First-principles data

crystal, space group, functional, remark, result
TlCoMnS3, "P2_1/m, monoclinic", DFT-HSE06, -, calculated smallest direct gap 1.32 eV
Ba3Ga2Te6, "C2/c, monoclinic", r2SCAN+rVV10, -, Bader volume averaged over Ba sites 29.9 Å3; Bader volume averaged over Ga sites 16.9 Å3; Bader volume averaged over Te sites 46.4 Å3
BaO, "F-43m, cubic", DFT-PBEsol, -, atomic volume 25.6 Å3/atom
HfTiCrSi2, Cmmm, DFT (LDA), doubtful: the cell and its end members may not have kept one structure, energy relative to the composition-weighted average of Hf2CrSi2 and Ti2CrSi2 in their P4/mbm forms 9.688 meV atom⁻¹